Calculated properties

r²SCAN+rVV10 predicts that a (100) slab of Cd1 Cs2 Pb1 in Cmcm has a surface ionization energy of 1.73 eV.
r²SCAN with HSE06 band edges predicts that a gallium-on-calcium antisite (GaCa) in Ca3 Ga2 P4 in C2/c (site 4e, (x, y, z) = (0, 0.1, 0.25), μ limit with the lowest defect E_form) (remark: further charges may be stable) has an E_form at the VBM (q = +1) of 1.36 eV, an E_form at the VBM (q = 0) of 1.87 eV and an E_form at the VBM (q = -1) of 2.50 eV.
hybrid DFT (HSE06) predicts that Sr3Pr2UP6 in C2/m (remark: 4f levels left out) has a calculated min. direct gap of 1.24 eV, a calculated band gap in the presence of spin-orbit coupling of 1.08 eV and a calculated minimum vertical band gap in the presence of SOC of 1.13 eV.
r²SCAN+rVV10 with HSE06 band edges gives a nitrogen vacancy (VN) in C6H4N4O3Zn in P21/c (atomic position 4e: 0.36, 0.02, 0.89) (remark: further charges may be stable) a (1+/0) level relative to the valence band maximum of 3.18 eV, a (1+/0) level's depth below the conduction band minimum of 1.05 eV, a (0/1−) level relative to the valence band maximum of 4.18 eV and a (0/1−) level's depth below the conduction band minimum of 0.05 eV.
DFT (r2SCAN) predicts that ZrS in P4/nmm (at 600 K) (remark: metallic, and in good metals electrons carry most of the heat; the lattice part leaves out scattering by electrons, so may be too high) has a lattice thermal conductivity κ_L of an individual 100 nm crystallite along the a axis of 3.0 W/m-K, an intragranular κ_lat along the b axis (grain size 100 nm) of 3.0 W/m-K and a lattice thermal conductivity along the c axis within a single 100 nm grain of 0.79 W/m-K.
DFT (r2SCAN) predicts that InPO4 in I41/amd has an average on-site IFC (In) of 230 N/m, an average on-site IFC (P) of 972 N/m and an average on-site IFC (O) of 339 N/m.
hybrid DFT (HSE06) gives Al1 F6 Li1 Ni1 in P42nm a maximum magnitude of the atomic-sphere moment μ(Ni) of 1.77 μB.
DFT (r2SCAN) predicts that a (001) slab of Cu3 La8 O16 in P1 (outermost layer Cu2O2, subsurface 2 O and, on the other side, outermost layer 2 O, subsurface 2 La) has an average surface energy of 0.91 J/m2 and a mean surface stress (f_xx + f_yy)/2 (tension positive) of 0.1 N/m.
DFT (r2SCAN) predicts that Ca1 O11 P2 Ta2 in C2/c has an electronic dielectric constant of 3.52, an ionic contribution to the dielectric constant of 11.8, an optical index n of 1.88, a n_max − n_min of 0.061, a sub-bandgap reflectance of 0.093 and an electronic part of the polarisability (α_el) of 23.0 Å³ per formula unit.
rVV10 gives Br7 I1 Mg2 V2 in Cm (remark: not the ground state) a formation energy of -1.39 eV atom⁻¹.
DFT (r2SCAN) gives Gd2 O6 Ru1 in C2/c an average Bader volume of Gd of 14.2 Å³, an average Bader volume of Ru of 10.4 Å³ and an average Bader volume of O of 13.2 Å³.
hybrid DFT (HSE06) gives Ca1 Cu2 Se4 Si1 in I-42m a volume of 23.5 Å^3/atom.
DFT (r2SCAN) predicts that Au6 Cu1 Mg1 in P4/mmm has an average Bader volume of Mg of 5.5 Å³, an average Bader volume of Cu of 11.7 Å³ and an average Bader volume of Au of 19.4 Å³.
DFT (r2SCAN) predicts that TlAsO3 in P21 has a compression modulus of 17 GPa.
r²SCAN+rVV10 with HSE06 band edges predicts that a TeO2(101)/rhombohedral Ga2O3(10-11) stack, coincidence cell 2 has a valence band offset E_v(TeO2) − E_v(Ga2O3) of 1.42 eV and a conduction band offset E_c(TeO2) − E_c(Ga2O3) of 0.909 eV.
DFT (r2SCAN) gives Co2 Ge3 Ho3 in Cmcm (remark: metallic, and in good metals electrons carry most of the heat) a bulk modulus divided by modulus of rigidity of 1.50, a longitudinal sound velocity of 4.58 km s⁻¹, a transverse sound velocity of 2.72 km s⁻¹, a mean sound velocity v_m of 3.01 km s⁻¹, a Debye temperature of 338 K and a theoretical minimum κ_L of 0.79 W/m-K.
DFT (r2SCAN) gives Ge1 Na4 O3 in Cc an energy separation between the two highest valence bands of 0.59 eV.
DFT (r2SCAN) gives Mg1 O4 Ru1 in Pnc2 a DOS at E_F of 0.28 per eV per atom.
r²SCAN with hybrid band edges predicts that Sm0.6Ta0.4O1.9 on InP (remark: a learned potential made the glass; this method failed its lab check; 4f levels left out) has a conduction band offset E_c(Sm0.6Ta0.4O1.9) − E_c(InP) of 2.298 eV and a valence band offset E_v(InP) − E_v(Sm0.6Ta0.4O1.9) of 2.203 eV.
DFT (r2SCAN) gives Cr1 Ir2 Nb1 in P4/mmm a net spin moment of 0.00 μB/atom.
DFT (r2SCAN) predicts that the IrGe/InGaP2(110) metal-semiconductor junction has an interfacial energy σ of 0.74 J/m2.
DFT (r2SCAN) gives Mn2 O12 Rb5 in P21/m a formation energy of -1.45 eV atom⁻¹.
DFT (r2SCAN) predicts that SrMg2Hf2O7 in I4/mmm has a frequency of the lowest Γ-point optical mode (negative values denote imaginary frequencies) of 51.54 cm^-1, an orientationally averaged electronic relative permittivity ε_r,∞ of 3.797, a long-wavelength index of refraction (isotropic average) of 1.949 and a n_e − n_o of -0.041.
r²SCAN+rVV10 gives BaSnTe2 in P21/c a m_e* of 0.38 m₀.
r²SCAN+rVV10 gives C9H16B9CoP2 in P-1 a bulk modulus divided by modulus of rigidity of 1.87, a longitudinal sound velocity of 3.48 km s⁻¹, a transverse sound velocity of 1.95 km s⁻¹, a mean sound velocity v_m of 2.17 km s⁻¹, a Debye temperature of 303 K and a theoretical minimum κ_L of 0.90 W/m-K.
r²SCAN+rVV10 predicts that Ag1 Au1 Bi1 Se3 in P21/m has an Ag 4d partial density of states at the Fermi level per eV per Ag atom of 0.41, a Bi 6s partial density of states at the Fermi level per eV per Bi atom of 0.070, a Bi 6p partial density of states at the Fermi level per eV per Bi atom of 0.10, an Au 5d partial density of states at the Fermi level per eV per Au atom of 0.13 and a Se 4p partial density of states at the Fermi level per eV per Se atom of 0.69.
DFT (r2SCAN) predicts that LaP6N12H4 in Aem2 has a n(La 5d) per atom summed over filled states of 1.5, a La 5d-band center vs. VBM (occupied states) of -3.88 eV, a n(La 4f) per atom summed over filled states of 0.2, a La 4f-band center vs. VBM (occupied states) of -2.94 eV, a n(P 3p) per atom summed over filled states of 1.1 and a P 3p-band center vs. VBM (occupied states) of -10.17 eV.
hybrid DFT (HSE06) predicts that N1 Nb1 O3 Zr1 in P21 (remark: without LO-TO splitting) has a highest-frequency Γ mode without LO–TO splitting of 808 cm^-1.
DFT (r2SCAN) gives Mg1 Zn1 Zr1 in I4mm a single-crystal elastic constant C11 of 107 GPa, a single-crystal elastic constant C12 of 63.4 GPa, a single-crystal elastic constant C13 of 52.0 GPa, a single-crystal elastic constant C33 of 109 GPa, a single-crystal elastic constant C44 of 71.8 GPa and a single-crystal elastic constant C66 of 46.2 GPa.
DFT (r2SCAN) gives C1 Dy1 Rh3 in Pm-3m an imaginary part of the interband dielectric function at 0.5 eV of 19, an imaginary part of the interband dielectric function at 0.75 eV of 22, an imaginary part of the interband dielectric function at 1 eV of 24, an imaginary part of the interband dielectric function at 1.25 eV of 28, an imaginary part of the interband dielectric function at 1.5 eV of 24 and an imaginary part of the interband dielectric function at 2 eV of 21.
r²SCAN+U predicts that O6 Sr2 U1 Zr1 in P21/c has an average Bader volume of Sr of 16.8 Å³, an average Bader volume of U of 16.7 Å³, an average Bader volume of Zr of 10.1 Å³ and an average Bader volume of O of 14.9 Å³.
SevenNet-0 (machine-learned potential) predicts that Zr6AuBi2 in P-62m (remark: without LO-TO splitting) has a highest-frequency Γ mode without LO–TO splitting of 169 cm^-1.